Within DFT-r2SCAN, LiAuF4 (space group C2/c, No. 15) is found to have a calculated SOC-corrected minimum direct gap of 2.60 eV.
Within DFT-r2SCAN, LiTlHfF6 (space group P-31c) is found to have a calculated SOC-corrected minimum direct gap of 5.79 eV.
Within DFT-r2SCAN, InSbS4 (space group Imma, No. 74) is found to have a calculated SOC-corrected minimum direct gap of 0.36 eV.
Within DFT-r2SCAN, Tl3Cu3V2S8 (space group C2) is found to have a calculated SOC-corrected minimum direct gap of 1.38 eV.
Within r2SCAN+rVV10, Cs2Cu2Sb2Se5 (space group P-1) is found to have a calculated SOC-corrected minimum direct gap of 0.98 eV.
HgSnTeO6 (space group P-31c, No. 163) was studied in DFT-r2SCAN, where its calculated SOC-corrected minimum direct gap equals 1.06 eV.
In the lab, ZnIn2Te4 (phase not stated) shows a smallest direct gap of 1.9 eV (85 K, unpolarized reflection). Within r2SCAN+rVV10, ZnIn2Te4 (space group P-42m, No. 111) is found to have a calculated SOC-corrected minimum direct gap of 0.93 eV.
Within DFT-r2SCAN, TlLa2ScO6 (space group P2_1/c, No. 14) is found to have a calculated SOC-corrected minimum direct gap of 3.60 eV.